First-principles data

Y8CuSe7 in #225 by r2SCAN -> unscreened free-carrier plasma energy ħω_p 3.48 eV, ħω of the lowest plasmon 15.10 eV, −ε′/ε″ (633 nm) 0.60, total solar absorptance of an opaque surface 50 %, VLT (10 nm film) 66 %, average interband ε₂ between 800 and 2500 nm 23
Sr2Ag6Zn in #164 by r2SCAN -> unscreened free-carrier plasma energy ħω_p 3.98 eV, ħω of the lowest plasmon 8.13 eV, −ε′/ε″ (633 nm) 1.4, total solar absorptance of an opaque surface 22 %, VLT (10 nm film) 38 %, hyperbolic spectral bandwidth Δ(ħω) 0.00 eV
CaGaGe3 in #11 by r2SCAN -> unscreened free-carrier plasma energy ħω_p 3.18 eV, minimum principal-axis bare plasma energy ħω_p,min 2.21 eV, ħω of the lowest plasmon 14.95 eV, total solar absorptance of an opaque surface 53 %, VLT (10 nm film) 22 %, hyperbolic spectral bandwidth Δ(ħω) 0.28 eV
TaNb2Rh3 in #123 by r2SCAN -> unscreened free-carrier plasma energy ħω_p 7.15 eV, minimum principal-axis bare plasma energy ħω_p,min 6.87 eV, ħω of the lowest plasmon 10.02 eV, total solar absorptance of an opaque surface 34 %, VLT (10 nm film) 13 %, hyperbolic spectral bandwidth Δ(ħω) 0.00 eV
LiGe in I41/amd by r2SCAN -> unscreened free-carrier plasma energy ħω_p 4.87 eV, minimum principal-axis bare plasma energy ħω_p,min 4.58 eV, ħω of the lowest plasmon 15.48 eV, total solar absorptance of an opaque surface 38 %, VLT (10 nm film) 17 %, hyperbolic spectral bandwidth Δ(ħω) 0.00 eV
TmAu in Cmcm by r2SCAN -> unscreened free-carrier plasma energy ħω_p 4.15 eV, minimum principal-axis bare plasma energy ħω_p,min 3.81 eV, ħω of the lowest plasmon 13.67 eV, −ε′/ε″ (633 nm) 0.62, total solar absorptance of an opaque surface 35 %, VLT (10 nm film) 33 %
Sc5Ni4Pd in #123 by r2SCAN -> unscreened free-carrier plasma energy ħω_p 5.99 eV, minimum principal-axis bare plasma energy ħω_p,min 5.52 eV, ħω of the lowest plasmon 12.74 eV, −ε′/ε″ (633 nm) 0.27, total solar absorptance of an opaque surface 40 %, VLT (10 nm film) 51 %
YNiAl4 in Cmcm by r2SCAN -> unscreened free-carrier plasma energy ħω_p 4.34 eV, minimum principal-axis bare plasma energy ħω_p,min 2.91 eV, ħω of the lowest plasmon 15.64 eV, total solar absorptance of an opaque surface 39 %, VLT (10 nm film) 18 %, hyperbolic spectral bandwidth Δ(ħω) 0.00 eV
Ac4IrBr5 in Immm by r²SCAN+rVV10 -> unscreened free-carrier plasma energy ħω_p 2.00 eV, minimum principal-axis bare plasma energy ħω_p,min 0.64 eV, ħω of the lowest plasmon 11.08 eV, total solar absorptance of an opaque surface 73 %, VLT (10 nm film) 70 %, hyperbolic spectral bandwidth Δ(ħω) 0.36 eV
Sc2NiPt2Zn in #72 by r2SCAN -> unscreened free-carrier plasma energy ħω_p 3.19 eV, minimum principal-axis bare plasma energy ħω_p,min 2.13 eV, ħω of the lowest plasmon 11.57 eV, −ε′/ε″ (633 nm) 0.11, total solar absorptance of an opaque surface 39 %, VLT (10 nm film) 19 %
CaAg2Ga5 in Immm by r2SCAN -> unscreened free-carrier plasma energy ħω_p 5.22 eV, minimum principal-axis bare plasma energy ħω_p,min 4.80 eV, ħω of the lowest plasmon 12.30 eV, −ε′/ε″ (633 nm) 0.51, total solar absorptance of an opaque surface 30 %, VLT (10 nm film) 14 %
Mo2Rh3Ir3 in Amm2 by r2SCAN -> unscreened free-carrier plasma energy ħω_p 4.81 eV, minimum principal-axis bare plasma energy ħω_p,min 4.32 eV, total solar absorptance of an opaque surface 34 %, VLT (10 nm film) 8 %, hyperbolic spectral bandwidth Δ(ħω) 0.00 eV, average interband ε₂ between 800 and 2500 nm 53